DFT results

At the r2SCAN meta-GGA level, NiSrSeO6 (P312) (at p = 4 GPa) shows a change in volume of -3.139 %.

At the r2SCAN meta-GGA level, Pb7S5Se2 (R-3m) (at p = 2 GPa) shows a change in volume of -3.251 %.

At the r2SCAN meta-GGA level, B3N2P (I-4m2) (at 9 GPa) shows a change in volume of -3.037 %.

At the r2SCAN meta-GGA level, SrBaTe2 (P4/mmm) (at p = 2 GPa) shows a change in volume of -5.307 %.

According to HSE06 hybrid DFT, Zn3BeO4 (I-42m) (at p = 7.5 GPa) has a change in volume of -4.154 %.

At the GGA-PBEsol level, MnRaTeO6 (P312) (at p = 4 GPa) shows a change in volume of -3.713 %.

According to r2SCAN meta-GGA, Hf3Ge2 (P4/mbm) (at p = 2.5 GPa) has a change in volume of -1.719 %.

According to r2SCAN meta-GGA, Cu2Pt3 (R-3m) (at p = 4 GPa) has a change in volume of -1.680 %.